Calculated properties

Formula & Space group & Functional & Unit cell volume [Å³] & Number of formula units Z & Volume per atom [Å³] \\
\hline
NaTiS2 & P-3m1 & SCAN+rVV10 & 71.06 & 1 & 17.77 \\